Computed values

Ca2SnS (R-3m)
functional: r²SCAN+rVV10
real part ε1 of the complex permittivity for 633 nm light: -0.29
imaginary dielectric function ε2(633 nm): 5.7

barium hafnium tantalum sulfide (Ba2HfTaS6) (R-3m)
functional: r2SCAN
real part ε1 of the complex permittivity for 633 nm light: 9.6
imaginary dielectric function ε2(633 nm): 3.0

Mg3Ni2PdIn3 intermetallic (P-62m)
functional: r2SCAN
real part ε1 of the complex permittivity for 633 nm light: -2.7
imaginary dielectric function ε2(633 nm): 17

Mg2Zn intermetallic (Pnma)
functional: r2SCAN
real part ε1 of the complex permittivity for 633 nm light: -34
imaginary dielectric function ε2(633 nm): 21